compound & space group & functional & result \\
\hline
TiNi$_2$Si$_3$ & I4/mmm & r2SCAN & volume of the conventional unit cell (24 atoms) 318.9 Å³ \\
YInGaAlN$_4$ & Cm & PBEsol & volume of the conventional unit cell (Z = 2) 219.0 Å³ \\
GaAlNP & Pmm2 & PBE & volume of the conventional unit cell (Z = 1) 62.05 Å³; volume per atom 15.51 Å³ \\
Pa$_2$O$_5$ & Cmmm & r2SCAN & volume of the conventional unit cell 260.5 Å³; number of formula units Z 2 \\
AgCuSn & P3m1 & MACE-MPA-0 (machine-learned potential) & volume of the conventional unit cell (3 atoms) 57.16 Å³ \\
cubic BAs & F-43m & r2SCAN+rVV10 & volume of the conventional unit cell 108.9 Å³; number of atoms in the cell 8; volume per atom 13.61 Å³ \\
Pb4GeSn3 & Cm & vdW-DF2 & volume of the conventional unit cell 683.8 Å³; number of atoms in the cell 16 \\
InAl$_2$GaSb$_3$As & Pm & SG4 & volume of the conventional unit cell 228.2 Å³; number of formula units Z 1; volume per atom 28.53 Å³ \\
TiCo & P$\bar{6}$m2 & PET-OMat-S (machine-learned potential) & volume of the conventional unit cell (2 atoms) 26.85 Å³ \\
Ag$_3$CrO$_4$F & P$\bar{4}$3m & r2SCAN & volume of the conventional unit cell (9 atoms) 127.5 Å³ \\
RuSi$_3$As$_3$ & Cm & r2SCAN & volume of the conventional unit cell 259.0 Å³; number of atoms in the cell 14; volume per atom 18.50 Å³ \\
InGa$_4$As$_2$Sb$_3$ & Imm2 & PBEsol & volume of the conventional unit cell 544.1 Å³; number of formula units Z 2; volume per atom 27.21 Å³ \\
Ti$_2$ZrNi & P4/mmm & r2SCAN & volume of the conventional unit cell 66.19 Å³; number of formula units Z 1 \\
W$_5$NiIr$_6$ & Immm & r2SCAN & volume of the conventional unit cell 348.7 Å³; number of formula units Z 2 \\
CaZrB4 & P6/mmm & PBEsol & volume of the conventional unit cell 65.88 Å³; number of atoms in the cell 6; volume per atom 10.98 Å³ \\
NpS & Fm$\bar{3}$m & r2SCAN & volume of the conventional unit cell (Z = 4) 173.9 Å³; volume per atom 21.74 Å³ \\